DFT results

Formula	Symmetry	Theory	Remark	Undoped Seebeck coefficient (a, 300 K) [μV/K]	Undoped Seebeck coefficient (a, 600 K) [μV/K]	Undoped Seebeck coefficient (a, 900 K) [μV/K]	Undoped Seebeck coefficient (b, 300 K) [μV/K]	Undoped Seebeck coefficient (b, 600 K) [μV/K]	Undoped Seebeck coefficient (b, 900 K) [μV/K]
AgIn2SbTe2	Cmc21	r2SCAN + SOC	The undoped crystal's own electrons and holes change the coefficient by 10 μV/K or more up to 10¹⁸ per cm³ at 300 K, up to 10¹⁹ at 600 K and up to 10²⁰ at 900 K, and the second set's often at heavier doping and lower temperature too. Those values, of which some even have their sign reversed, hang on the gap, and on giving electrons and holes the same relaxation time. r2SCAN usually makes a gap too narrow. HSE06 gives these bands a gap of 0.35 eV	-329	-221	-241	-190	-143	-164